Calculated properties

SrMnN2 in Cmce, no. 64 | r²SCAN | ΔE_hull: 36 meV/atom | atomization energy per atom: 4.45 eV/atom | ρ: 4.95 g/cm³
C4H6AgN3 in I-42d, no. 122 | r²SCAN+rVV10 | ΔE_hull: 179 meV/atom | atomization energy per atom: 4.50 eV/atom | ρ: 2.50 g/cm³
CsYCr2O8 in P-3m1, no. 164 | r²SCAN | ΔE_hull: 0.0 meV/atom | atomization energy per atom: 5.30 eV/atom | ρ: 3.18 g/cm³
potassium hexafluoromolybdate(III) in Fm-3m, no. 225 | r²SCAN+U | ΔE_hull: 42 meV/atom | ρ: 2.96 g/cm³; vs observed: density = 3.23 g/cm³ ((NH4)3FeF6 type)
K3TaBr8 in P63mc | r²SCAN+rVV10 | ΔE_hull: 48 meV/atom | atomization energy per atom: 3.39 eV/atom | ρ: 3.99 g/cm³ | DFT+SOC formation energy: -1.479 eV/atom
C14H17N3O3 in P-1 | r²SCAN+rVV10 | ΔE_hull: 279 meV/atom | atomization energy per atom: 4.73 eV/atom | ρ: 1.50 g/cm³
PtP2 in Pnnm | r²SCAN | ΔE_hull: 40 meV/atom | atomization energy per atom: 4.90 eV/atom | ρ: 8.86 g/cm³ | DFT+SOC formation energy: -0.755 eV/atom; vs observed: PtP2 (pyrite type, Pa-3): density = 9.25 g/cm³ (298 K)
CeAgBiS4 in Imma, no. 74 | r²SCAN+rVV10 | ΔE_hull: 53 meV/atom | atomization energy per atom: 4.22 eV/atom | ρ: 5.35 g/cm³ | DFT+SOC formation energy: -0.975 eV/atom